Computed values

When interstitial Br in SrPr4Sn15 (space group P4/mmm) is calculated with DFT (r2SCAN) (remark: with one Sn atom pushed out of its site), the volume that one added Br atom takes up is 64.2 Å³.